DFT results

C₂H₄LiNaO₅ (P1̄) | r2SCAN+rVV10 | vibrational entropy (50 K): 22 J/(mol K) | vibrational entropy (100 K): 68 J/(mol K) | vibrational entropy (200 K): 152 J/(mol K) | vibrational entropy (298 K): 216 J/(mol K) | vibrational entropy (600 K): 359 J/(mol K) | vibrational entropy (1000 K): 489 J/(mol K)
Na₃Ag₃W₂O₆F₆ (R3̄) | DFT-r2SCAN | vibrational entropy (50 K): 92 J/(mol K) | vibrational entropy (100 K): 218 J/(mol K) | vibrational entropy (200 K): 428 J/(mol K) | vibrational entropy (298 K): 584 J/(mol K) | vibrational entropy (600 K): 898 J/(mol K) | vibrational entropy (1000 K): 1144 J/(mol K)
Rb6I5 (C2/m) | r2SCAN+rVV10 | vibrational entropy (50 K): 190 J/(mol K) | vibrational entropy (100 K): 356 J/(mol K) | vibrational entropy (200 K): 540 J/(mol K) | vibrational entropy (298 K): 649 J/(mol K) | vibrational entropy (600 K): 839 J/(mol K) | vibrational entropy (1000 K): 980 J/(mol K)
CuScTe₂ (R3m) | r2SCAN+rVV10 | vibrational entropy (50 K): 22.4 J/(mol K) | vibrational entropy (100 K): 62.0 J/(mol K) | vibrational entropy (200 K): 120.0 J/(mol K) | vibrational entropy (298 K): 157.2 J/(mol K) | vibrational entropy (600 K): 225.6 J/(mol K) | vibrational entropy (1000 K): 276.4 J/(mol K)
V₄SiSe₈ (F4̄3m) | DFT-r2SCAN | vibrational entropy (50 K): 36 J/(mol K) | vibrational entropy (100 K): 130 J/(mol K) | vibrational entropy (200 K): 294 J/(mol K) | vibrational entropy (298 K): 410 J/(mol K) | vibrational entropy (600 K): 627 J/(mol K) | vibrational entropy (1000 K): 790 J/(mol K)
AlCr₅S₈ (F4̄3m) | DFT-r2SCAN | vibrational entropy (50 K): 15 J/(mol K) | vibrational entropy (100 K): 74 J/(mol K) | vibrational entropy (200 K): 216 J/(mol K) | vibrational entropy (298 K): 330 J/(mol K) | vibrational entropy (600 K): 557 J/(mol K) | vibrational entropy (1000 K): 731 J/(mol K)
BiMgCo3O8 (R-3m) | r2SCAN+U | vibrational entropy (50 K): 9 J/(mol K) | vibrational entropy (100 K): 35 J/(mol K) | vibrational entropy (200 K): 109 J/(mol K) | vibrational entropy (298 K): 187 J/(mol K) | vibrational entropy (600 K): 373 J/(mol K) | vibrational entropy (1000 K): 529 J/(mol K)
Zn2OS (I-42d) | DFT-r2SCAN | vibrational entropy (50 K): 9.2 J/(mol K) | vibrational entropy (100 K): 30.4 J/(mol K) | vibrational entropy (200 K): 70.8 J/(mol K) | vibrational entropy (298 K): 102.8 J/(mol K) | vibrational entropy (600 K): 166.8 J/(mol K) | vibrational entropy (1000 K): 216.4 J/(mol K)
Fe₁₂CoGe₃ (Pm3̄m) | DFT-r2SCAN | vibrational entropy (50 K): 34 J/(mol K) | vibrational entropy (100 K): 133 J/(mol K) | vibrational entropy (200 K): 328 J/(mol K) | vibrational entropy (298 K): 469 J/(mol K) | vibrational entropy (600 K): 736 J/(mol K) | vibrational entropy (1000 K): 938 J/(mol K)
BaMn2Sb2 (I4/mmm) | r2SCAN+rVV10 | vibrational entropy (50 K): 35.5 J/(mol K) | vibrational entropy (100 K): 89.0 J/(mol K) | vibrational entropy (200 K): 163.5 J/(mol K) | vibrational entropy (298 K): 211.0 J/(mol K) | vibrational entropy (600 K): 296.5 J/(mol K) | vibrational entropy (1000 K): 360.0 J/(mol K)
CsCuC2 (P42/mmc) | DFT-r2SCAN | vibrational entropy (50 K): 32.0 J/(mol K) | vibrational entropy (100 K): 62.8 J/(mol K) | vibrational entropy (200 K): 105.6 J/(mol K) | vibrational entropy (298 K): 136.0 J/(mol K) | vibrational entropy (600 K): 195.2 J/(mol K) | vibrational entropy (1000 K): 242.4 J/(mol K)
Ag₂HgSiS₄ (Pmn2₁) | DFT-r2SCAN | vibrational entropy (50 K): 66.4 J/(mol K) | vibrational entropy (100 K): 130.4 J/(mol K) | vibrational entropy (200 K): 227.2 J/(mol K) | vibrational entropy (298 K): 296.0 J/(mol K) | vibrational entropy (600 K): 427.2 J/(mol K) | vibrational entropy (1000 K): 527.2 J/(mol K)
Na2CuAs (Cmcm) | DFT-r2SCAN | vibrational entropy (50 K): 16.4 J/(mol K) | vibrational entropy (100 K): 53.2 J/(mol K) | vibrational entropy (200 K): 110.0 J/(mol K) | vibrational entropy (298 K): 147.2 J/(mol K) | vibrational entropy (600 K): 215.2 J/(mol K) | vibrational entropy (1000 K): 266.0 J/(mol K)
Cs₂HgO₂ (I4/mmm) | r2SCAN+rVV10 | vibrational entropy (50 K): 49.5 J/(mol K) | vibrational entropy (100 K): 102.5 J/(mol K) | vibrational entropy (200 K): 170.0 J/(mol K) | vibrational entropy (298 K): 213.5 J/(mol K) | vibrational entropy (600 K): 296.0 J/(mol K) | vibrational entropy (1000 K): 358.5 J/(mol K)
SrIrTeO₆ (P312) | DFT-r2SCAN | vibrational entropy (50 K): 15.3 J/(mol K) | vibrational entropy (100 K): 50.4 J/(mol K) | vibrational entropy (200 K): 119.7 J/(mol K) | vibrational entropy (298 K): 180.0 J/(mol K) | vibrational entropy (600 K): 313.2 J/(mol K) | vibrational entropy (1000 K): 422.1 J/(mol K)
Cs₂NaCoF₆ (C2/m) | r2SCAN+U | vibrational entropy (50 K): 42 J/(mol K) | vibrational entropy (100 K): 113 J/(mol K) | vibrational entropy (200 K): 232 J/(mol K) | vibrational entropy (298 K): 317 J/(mol K) | vibrational entropy (600 K): 481 J/(mol K) | vibrational entropy (1000 K): 606 J/(mol K)
In₂TeS₂ (I4₁md) | r2SCAN+rVV10 | vibrational entropy (50 K): 40.5 J/(mol K) | vibrational entropy (100 K): 83.5 J/(mol K) | vibrational entropy (200 K): 148.5 J/(mol K) | vibrational entropy (298 K): 193.5 J/(mol K) | vibrational entropy (600 K): 277.5 J/(mol K) | vibrational entropy (1000 K): 340.5 J/(mol K)
MgMo₂O₅ (Cmcm) | r2SCAN+U | vibrational entropy (50 K): 6.4 J/(mol K) | vibrational entropy (100 K): 29.6 J/(mol K) | vibrational entropy (200 K): 88.8 J/(mol K) | vibrational entropy (298 K): 142.4 J/(mol K) | vibrational entropy (600 K): 260.8 J/(mol K) | vibrational entropy (1000 K): 357.6 J/(mol K)
NaCdVO₄ (Cmcm) | DFT-r2SCAN | vibrational entropy (50 K): 14.7 J/(mol K) | vibrational entropy (100 K): 49.7 J/(mol K) | vibrational entropy (200 K): 114.1 J/(mol K) | vibrational entropy (298 K): 164.5 J/(mol K) | vibrational entropy (600 K): 269.5 J/(mol K) | vibrational entropy (1000 K): 354.2 J/(mol K)
NbP₂S₆ (P1) | r2SCAN+rVV10 | vibrational entropy (50 K): 21.6 J/(mol K) | vibrational entropy (100 K): 70.2 J/(mol K) | vibrational entropy (200 K): 162.0 J/(mol K) | vibrational entropy (298 K): 232.2 J/(mol K) | vibrational entropy (600 K): 375.3 J/(mol K) | vibrational entropy (1000 K): 486.0 J/(mol K)
Ag₂MgGeO₄ (I4̄) | DFT-r2SCAN | vibrational entropy (50 K): 38.4 J/(mol K) | vibrational entropy (100 K): 84.8 J/(mol K) | vibrational entropy (200 K): 159.2 J/(mol K) | vibrational entropy (298 K): 217.6 J/(mol K) | vibrational entropy (600 K): 338.4 J/(mol K) | vibrational entropy (1000 K): 436.0 J/(mol K)
CaMn₂F₆ (P4₂/mnm) | r2SCAN+U | vibrational entropy (50 K): 18.9 J/(mol K) | vibrational entropy (100 K): 67.5 J/(mol K) | vibrational entropy (200 K): 163.8 J/(mol K) | vibrational entropy (298 K): 237.6 J/(mol K) | vibrational entropy (600 K): 384.3 J/(mol K) | vibrational entropy (1000 K): 495.9 J/(mol K)
TiS (P6̄m2) | DFT-r2SCAN | vibrational entropy (50 K): 0.8 J/(mol K) | vibrational entropy (100 K): 6.2 J/(mol K) | vibrational entropy (200 K): 24.0 J/(mol K) | vibrational entropy (298 K): 39.6 J/(mol K) | vibrational entropy (600 K): 71.4 J/(mol K) | vibrational entropy (1000 K): 96.2 J/(mol K) [experiment: TiS (P63/mmc): standard entropy 56.48 J/(mol K) (298 K)]
AgIrF5 (C2/c) | DFT-r2SCAN | vibrational entropy (50 K): 30.1 J/(mol K) | vibrational entropy (100 K): 74.9 J/(mol K) | vibrational entropy (200 K): 148.4 J/(mol K) | vibrational entropy (298 K): 203.0 J/(mol K) | vibrational entropy (600 K): 313.6 J/(mol K) | vibrational entropy (1000 K): 400.4 J/(mol K)